Formula	Symmetry	Functional	Bulk modulus B0 [GPa]
rhombohedral TiMn2ZnO6	R3	PET-OMat-S (machine-learned potential)	139
monoclinic V7Ba8O22	C2/m	r2SCAN+U	96
Cd4MgHgSe5Te	Cm	PBEsol	49
tetragonal Ni3Mg2Ba	P4/mmm	PET-OMat-S (machine-learned potential)	55
trigonal IrTiSrO6	P312	r²SCAN	104
rhombohedral Fe8MgLa3	R3m	r²SCAN	82
MgRhSi	Pnma	r²SCAN	138
monoclinic Fe2Fr3Cl8	C2/m	r2SCAN+U+rVV10	17
orthorhombic Pt3Ni2Ta3	Immm	r²SCAN	257
Ba2SnSb2	Cmc21	r2SCAN+rVV10	32
orthorhombic CsClO2	Cmcm	r²SCAN	17
AgCr2Te4	Fd-3m	r2SCAN+rVV10	59
orthorhombic RuTi2Hf	Immm	r²SCAN	150
orthorhombic Fe4Mn	Fmmm	r²SCAN	110
monoclinic Cu3RbS2	C2/m	r²SCAN	49
orthorhombic Mn3Ca4O10	Pbca	r2SCAN+U	172
In2HgS4 thiospinel	-	r2SCAN+rVV10	76
orthorhombic Y2S2BrI	Pmm2	rVV10	25
rhombohedral Pt3PdSb8	R-3	r²SCAN	111
rhombohedral NbCa3O6	R-3	r²SCAN	109
InAl4P5	R3m	PBEsol	82
tetragonal CsZr4O16As3	P-42m	r²SCAN	40
monoclinic CuEr2B4O10	P2_1/c	r²SCAN	209
tetragonal Cu2Cr	I4/mmm	PET-OMat-S (machine-learned potential)	113